r2SCAN gives HoTiSi [P4/nmm] a phonon contribution to the Helmholtz free energy (T = 50 K) of 36 meV per atom, a phonon contribution to the Helmholtz free energy (T = 100 K) of 33 meV per atom, a phonon contribution to the Helmholtz free energy (T = 200 K) of 16 meV per atom, a phonon contribution to the Helmholtz free energy (T = 298 K) of -11 meV per atom, a phonon contribution to the Helmholtz free energy (T = 600 K) of -135 meV per atom and a phonon contribution to the Helmholtz free energy (T = 1000 K) of -359 meV per atom. r2SCAN predicts that Ga3CuY2 [P3m1] has a PDOS(EF) of yttrium 4d orbitals per eV per atom of Y of 0.34, a PDOS(EF) of copper 3d orbitals per eV per atom of Cu of 0.061, a PDOS(EF) of gallium 4s orbitals per eV per atom of Ga of 0.011 and a PDOS(EF) of gallium 4p orbitals per eV per atom of Ga of 0.11. PBEsol gives a neutral Pd-on-Ni antisite in Pd3NiGe4 [Pm] (32-atom cell) a density of states within about 0.4 eV of the Fermi energy of 0.291 states/eV per atom. r2SCAN+U predicts that V5Ti3MgO16 [P1] has an electron effective mass at 10° from the b axis of 2.4 m_0 and an effective electron mass at 10° to the a* axis of 6.2 m_0. r2SCAN predicts that Sn2Ga2Sr2Ba [Immm] has an ε2^inter(3 eV) of 11 and an ε2^inter(5 eV) of 6.4. r2SCAN predicts that TaBaSbO6 [P-31c] (temperature: 600 K) has a third- to second-order force ratio F3/F2 in percent at classical thermal displacements of 20, a 100 × τ_4ph⁻¹/τ_total⁻¹ for heat-carrying modes of 14 and a percentage contribution of tunneling to thermal conductivity of 15. r2SCAN+rVV10 gives BaNaSi [Cmcm] a theoretical band-gap energy of 0.00 eV. r2SCAN+U gives MnZnO2 [Pna21] a Zn-site Vzz of 0.47 ×10²¹ V/m², a zinc electric field gradient (EFG) asymmetry parameter of 0.07, a size of the Zn NMR quadrupolar coupling CQ of 1.37 MHz, a position of the highest-frequency peak in the zinc NQR spectrum of 0.411 MHz, a Mn-site Vzz of -0.53 ×10²¹ V/m² and a manganese electric field gradient (EFG) asymmetry parameter of 0.85. BLYP predicts that YAg [Pm-3m] has a lattice parameter along the a axis of 3.695 Å. When it is measured, a = 3.62 Å (CsCl type, 298 K). r2SCAN predicts that ZnRuNiGe [Pmmm] has a mean atomic volume of 12.7 Å³/atom. r2SCAN predicts that Pt4SrSi12 [Im-3] has a theoretical band gap including spin-orbit coupling of 0.00 eV. r2SCAN predicts that Na3BP2O8 [C2/c] has a m*_DOS (electrons) of 0.56 m_0, a CB effective density of states at 300 K of 1e+19 per cm³, a gap to the next-higher conduction band of 1.11 eV, an effective mass of holes of 10 m_0, a density of states effective mass of holes of 13 m_0 and a Nv at 300 K of 1.2e+21 per cm³.